First-principles data

Task: estimate the r2SCAN meta-GGA result for substitutional Sc on the Pt site (Sc<sub>Pt</sub>) (4-fold site) in Pt<sub>2</sub>Si (diplatinum silicide) (No. 157) (1/18 substitution).
Answer: density of states within about 0.4 eV of the Fermi level 0.228 states/eV per atom

Task: estimate the r2SCAN meta-GGA result for Co<sub>2</sub>Pt<sub>3</sub>Pd<sub>2</sub> (No. 12) (FM state).
Answer: density of states within about 0.4 eV of the Fermi level 0.898 states/eV per atom, spin polarisation near the Fermi level -46.65 % and largest spin moment on one atom 2.245 μB

Task: estimate the r2SCAN meta-GGA result for In<sub>2</sub>AlSb<sub>3</sub> (No. 65) (remark: doubtful: the cells may differ in a second way, such as a distortion that only some of them made, so their differences needn't come from the stated change).
Answer: density of states within about 0.4 eV of the Fermi level 0.516 states/eV per atom

Task: estimate the mBEEF result for δ-AuSn (No. 194).
Answer: density of states within about 0.4 eV of the Fermi level 0.330 states/eV per atom